Computed values

[r2SCAN meta-GGA] LaAgW2O8 in I-4: formation energy = -2.47 eV/atom
[HSE06 hybrid DFT] ordered Na0.5Li0.5ScTe2 in I-4: formation energy = -1.19 eV/atom
[r2SCAN meta-GGA] intermetallic CrRh5Ir2 in I4/mmm: formation energy = -0.08 eV/atom
[DFT (PBEsol)] yttrium ruthenium rhodium boride (YRu2RhB2) in Cmmm: formation energy = -0.58 eV/atom
[r2SCAN meta-GGA] CsF2 in I4/mmm: formation energy = -2.05 eV/atom
[r2SCAN meta-GGA] Mn2SiC in R-3m: formation energy = -0.11 eV/atom
[r2SCAN+rVV10] BaZnOTe in P6_3mc: formation energy = -1.84 eV/atom
[r2SCAN+rVV10] barium copper bismuth antimonide (BaCuBiSb) in P4/nmm: formation energy = -0.61 eV/atom
[r2SCAN meta-GGA] intermetallic Ba6Pd2Pt in Pnnm: formation energy = -0.54 eV/atom
[r2SCAN+rVV10] Cs5ThSe4 in C2/m: formation energy = -1.43 eV/atom
[HSE06+D3] SnONH in R3m: formation energy = -0.73 eV/atom
[BLYP] Mg6Si2N in Fm-3m (remark: doubtful: it includes the strain energy of another functional's geometry): formation energy = -0.27 eV/atom